DFT results

compound	symmetry	functional	mean LO phonon frequency ωLO [meV]
Ga2Te2Se	Cc, no. 9	r2SCAN+rVV10 and r2SCAN	21
NdY3S6	P2_1/m, no. 11	r²SCAN	39
LiInRh4O8	F-43m, no. 216	r²SCAN	61
orthorhombic Ta3N5	-	r²SCAN	85
YWN3	Ama2, no. 40	r²SCAN	64
LaAgTeSe	P2_1/c, no. 14	r2SCAN+rVV10 and r2SCAN	19
Ca4HfN4	P-1, no. 2	r²SCAN	61
IrSbTe	P2_13, no. 198	r²SCAN	24